First-principles data

Task: estimate the DFT (LDA) result for PbNb2GaSb2 in P-4m2.
Answer: volume of the unit cell 120.3 Å³ and number of formula units Z 1

Task: estimate the DFT (PBE) result for orthorhombic scandium nickel silicide Sc<sub>5</sub>NiSi<sub>2</sub> in Cmcm.
Answer: cell volume V 620.8 Å³ and number of atoms in the cell 32

Task: estimate the DFT (PBEsol) result for hexagonal ZrNbSiC in P-6m2.
Answer: unit cell volume (Z = 2) 116.9 Å³

Task: estimate the DFT (r2SCAN) result for hexagonal TlBO<sub>2</sub> in P-6m2.
Answer: cell volume (Z = 3) 190.6 Å³

Q: What does DFT (r2SCAN) give for tetragonal MgNi<sub>2</sub>Be<sub>2</sub> intermetallic in I4/mmm?
A: The volume of the unit cell is 116.3 Å³ and the number of atoms in the cell is 10.

Task: estimate the r²SCAN+U result for orthorhombic barium uranium oxide Ba<sub>2</sub>U<sub>2</sub>O<sub>7</sub> in Imma.
Answer: volume of the unit cell 763.4 Å³, number of atoms in the cell 44 and volume per atom 17.35 Å³

Task: estimate the optB88-vdW result for hexagonal magnesium iridium palladium germanide Mg<sub>4</sub>IrPdGe<sub>2</sub> in P-6m2.
Answer: unit cell volume 142.1 Å³ and number of formula units Z 1

Task: estimate the PET-OMat-S (machine-learned potential) result for cubic copper gallium germanide CuGaGe in F-43m.
Answer: unit-cell volume 202.5 Å³ and number of atoms in the cell 12

Q: What does hybrid DFT (HSE06) give for CoIr3Sb4Te4 in R3?
A: The unit cell volume (hexagonal axes, Z = 3) is 773.7 Å³ and the volume per atom is 21.49 Å³.

Task: estimate the DFT (r2SCAN) result for tetragonal calcium platinum iron silicide CaPtFeSi<sub>2</sub> in I-4m2.
Answer: volume of the unit cell (Z = 2) 160.6 Å³

Q: What does hybrid DFT (HSE06) give for monoclinic PbZn<sub>3</sub>Se<sub>2</sub>STe in Cm?
A: The unit cell volume (16 atoms) is 419.3 Å³ and the volume per atom is 26.21 Å³.

Q: What does r²SCAN+rVV10 give for cubic sodium oxide Na<sub>2</sub>O in Fm-3m?
A: The volume of the unit cell (Z = 4) is 163.0 Å³ and the volume per atom is 13.58 Å³.